r2SCAN run on Sc2AsTe (space group P63/mmc), -2% biaxial strain in the (0001) plane finished: lowest optical phonon at the zone centre (negative if imaginary) = 82.66 cm⁻¹
PBEsol run on Al4 Ni2 Ta1 Ti1 (space group Pmm2, #25) finished: lowest optical phonon at the zone centre (negative if imaginary) = 69.69 cm⁻¹
AM05 run on Cd1 La3 O1 (space group Pm-3m, #221) finished: lowest optical phonon at the zone centre (negative if imaginary) = 71.49 cm⁻¹
LDA run on TiN (space group P-6m2), on the lattice of MoN finished: lowest optical phonon at the zone centre (negative if imaginary) = 436.1 cm⁻¹
PET-OMAD-S (machine-learned potential) run on B4 V1 W2 (space group Immm, #71) finished: lowest optical phonon at the zone centre (negative if imaginary) = 141.9 cm⁻¹
PET-MAD-S 1.6 (machine-learned potential) run on Al2 Mg1 Se4 (space group I-42m, #121) finished: lowest optical phonon at the zone centre (negative if imaginary) = 94.72 cm⁻¹
rVV10 run on C34H26 (space group P-1, #2), under 0.5 GPa finished: lowest optical phonon at the zone centre (negative if imaginary) = 60.68 cm⁻¹
PBEsol run on Ni1 Ru1 Sc2 (space group Fm-3m, #225) finished: lowest optical phonon at the zone centre (negative if imaginary) = 161.9 cm⁻¹, electron-phonon coupling constant λ = 0.078, electrons' mean free path at 300 K = 28.69 nm